Calculated properties

## C2H6O2 (space group P212121, orthorhombic), H monovacancy (V_H), 4a site at (0.12, 0.12, 0.32)
r2SCAN+rVV10 with HSE06 band edges results
(+1/0) level relative to the valence band maximum: 3.31 eV
(+1/0) level's depth below the conduction band minimum: 4.12 eV
(0/−1) level relative to the valence band maximum: 5.47 eV
(0/−1) level's depth below the conduction band minimum: 1.96 eV

## ordered Cd0.5Zn0.5S (space group Pna21, orthorhombic), Ni atom occupying a Zn lattice site (Ni_Zn)
HSE06 results
(+1/0) level relative to the valence band maximum: 0.02 eV
(+1/0) level's depth below the conduction band minimum: 2.67 eV
(0/−1) level relative to the valence band maximum: 2.37 eV
(0/−1) level's depth below the conduction band minimum: 0.32 eV

## fluorite calcium fluoride, La–La complex (La_Ca–La_Ca)
r²SCAN results
remark: the host may rearrange around La_Ca–La_Ca(-1)
(0/−1) level relative to the valence band maximum: 7.45 eV

## hafnium silicate (HfSiO4) (space group I41/amd, tetragonal), Ti–Si complex (Ti_Hf–Si_Hf)
HSE06 results
remark: the host may rearrange around Si_Hf–Ti_Hf(+2)
(+2/+1) level relative to the valence band maximum: 0.45 eV
(+2/+1) level's depth below the conduction band minimum: 6.79 eV

## aluminum selenide (Al2Se3) (space group Cc, monoclinic), Al monovacancy (V_Al), 4a site at (0.16, 0.4, 0.49)
r2SCAN with HSE06 band edges results
remark: further charges may be stable
(+2/+1) level relative to the valence band maximum: 0.07 eV
(+2/+1) level's depth below the conduction band minimum: 2.82 eV
(+1/−1) level relative to the valence band maximum: 0.31 eV
(+1/−1) level's depth below the conduction band minimum: 2.58 eV
(−1/−3) level relative to the valence band maximum: 1.27 eV
(−1/−3) level's depth below the conduction band minimum: 1.62 eV

## 2H-MoS2 (space group P63/mmc), Se on S's site next to Ti on Mo's site
HSE06 results
(0/−1) level relative to the valence band maximum: 0.16 eV
(0/−1) level's depth below the conduction band minimum: 1.27 eV
(−1/−2) level relative to the valence band maximum: 0.59 eV
(−1/−2) level's depth below the conduction band minimum: 0.85 eV

## Ca5Si2O11C (space group P21/c, monoclinic), Al atom occupying a Si lattice site (Al_Si), 4e Wyckoff site, (x, y, z) = (0.44, 0.22, 0.37)
r2SCAN with HSE06 band edges results
remark: further charges may be stable
(0/−1) level relative to the valence band maximum: 1.66 eV
(0/−1) level's depth below the conduction band minimum: 4.73 eV

## paracelsian-type Ga2SrSi2O8, H interstitial (H_i)
HSE06 results
(+1/−1) level relative to the valence band maximum: 4.53 eV
(+1/−1) level's depth below the conduction band minimum: 1.44 eV

## ZnRh2O4 (space group Fd-3m), In on Zn's site
r2SCAN with HSE06 band edges results
remark: further charges may be stable
(+1/0) level relative to the valence band maximum: 2.81 eV
(+1/0) level's depth below the conduction band minimum: 0.09 eV

## Tl2PbSe2O8 (space group R-3m, rhombohedral), O monovacancy (V_O), 6c site (0, 0, 0.32)
r2SCAN+rVV10 with HSE06 band edges results
remark: further charges may be stable; The perfect crystal gains by a distortion that a defect or a carrier set off in another calculation, so it is probably unstable at 0 K, and these numbers are for the undistorted form
(+2/0) level relative to the valence band maximum: 0.93 eV
(+2/0) level's depth below the conduction band minimum: 3.93 eV

## 4H-silicon carbide (space group P63mc, hexagonal), O atom occupying a C lattice site (O_C), Wyckoff position 2b at (1/3, 2/3, 0.44)
r2SCAN with HSE06 band edges results
remark: further charges may be stable
(+2/+1) level relative to the valence band maximum: 2.17 eV
(+2/+1) level's depth below the conduction band minimum: 0.98 eV
(+1/0) level relative to the valence band maximum: 2.65 eV
(+1/0) level's depth below the conduction band minimum: 0.49 eV

## silver sulfite (Ag2SO3) (space group P21/c, monoclinic), F atom occupying an O lattice site (F_O), 4e Wyckoff site, (x, y, z) = (0.35, 0.22, 0.78)
r2SCAN with HSE06 band edges results
(+1/0) level relative to the valence band maximum: 1.62 eV
(+1/0) level's depth below the conduction band minimum: 1.89 eV
(0/−1) level relative to the valence band maximum: 1.99 eV
(0/−1) level's depth below the conduction band minimum: 1.52 eV

## La2BaO4 (space group Fd-3m, cubic), O monovacancy (V_O)
HSE06 results
remark: further charges may be stable
(+2/+1) level relative to the valence band maximum: 2.70 eV
(+2/+1) level's depth below the conduction band minimum: 2.14 eV
(+1/0) level relative to the valence band maximum: 4.00 eV
(+1/0) level's depth below the conduction band minimum: 0.83 eV

## CuLa3GeSe7 (space group P63, hexagonal), Ge monovacancy (V_Ge)
HSE06 results
(+2/+1) level relative to the valence band maximum: 0.74 eV
(+2/+1) level's depth below the conduction band minimum: 1.41 eV
(0/−2) level relative to the valence band maximum: 1.03 eV
(0/−2) level's depth below the conduction band minimum: 1.12 eV

## orthorhombic silver indium sulfide, In self-interstitial (In_i)
HSE06 results
remark: further charges may be stable
(+1/0) level relative to the valence band maximum: 1.58 eV
(+1/0) level's depth below the conduction band minimum: 0.02 eV

## chalcopyrite copper gallium sulfide (space group I-42d, tetragonal), antisite S on the Ga sublattice (S_Ga)
HSE06 results
(0/−1) level relative to the valence band maximum: 0.71 eV
(0/−1) level's depth below the conduction band minimum: 1.44 eV
(−1/−2) level relative to the valence band maximum: 1.75 eV
(−1/−2) level's depth below the conduction band minimum: 0.40 eV
(−2/−3) level relative to the valence band maximum: 1.92 eV
(−2/−3) level's depth below the conduction band minimum: 0.22 eV

## TaCuRb2Se4 (space group Fddd, orthorhombic), F atom occupying a Se lattice site (F_Se)
r2SCAN+rVV10 with HSE06 band edges results
(+1/0) level relative to the valence band maximum: 1.70 eV
(+1/0) level's depth below the conduction band minimum: 1.21 eV
(0/−1) level relative to the valence band maximum: 2.46 eV
(0/−1) level's depth below the conduction band minimum: 0.44 eV

## CdAg2SiSe2S2 (space group C2, monoclinic), S monovacancy (V_S)
HSE06 results
(+2/0) level relative to the valence band maximum: 0.44 eV
(+2/0) level's depth below the conduction band minimum: 1.28 eV
(0/−1) level relative to the valence band maximum: 1.56 eV
(0/−1) level's depth below the conduction band minimum: 0.15 eV

## Sr2TiO(PO4)2 (space group Cc), N on O's site, site 4a at 0.38 0.13 0.29
r2SCAN with HSE06 band edges results
(+3/+2) level relative to the valence band maximum: 0.39 eV
(+3/+2) level's depth below the conduction band minimum: 4.15 eV

## chalcopyrite SnMgP2, P self-interstitial (P_i)
HSE06 results
remark: further charges may be stable
(+3/+1) level relative to the valence band maximum: 0.25 eV
(+3/+1) level's depth below the conduction band minimum: 1.84 eV
(+1/0) level relative to the valence band maximum: 0.88 eV
(+1/0) level's depth below the conduction band minimum: 1.22 eV
(0/−1) level relative to the valence band maximum: 1.34 eV
(0/−1) level's depth below the conduction band minimum: 0.75 eV

## MgCdZn2Se4 (space group I-42m), Se vacancy
HSE06 results
(+2/0) level relative to the valence band maximum: 1.32 eV
(+2/0) level's depth below the conduction band minimum: 1.11 eV

## MgSeO3 (space group Pnma), Cu on Mg's site
HSE06 results
(0/−1) level relative to the valence band maximum: 2.84 eV
(0/−1) level's depth below the conduction band minimum: 2.78 eV

## sulvanite-type copper tantalum sulfide, S monovacancy (V_S)
DD-RSH-CAM results
(+1/0) level relative to the valence band maximum: 1.16 eV
(+1/0) level's depth below the conduction band minimum: 2.44 eV
(0/−1) level relative to the valence band maximum: 3.20 eV
(0/−1) level's depth below the conduction band minimum: 0.40 eV

## InSiTe3 (space group C2/m), interstitial H
DD-RSH-CAM results
(+1/−1) level relative to the valence band maximum: 1.03 eV
(+1/−1) level's depth below the conduction band minimum: 0.18 eV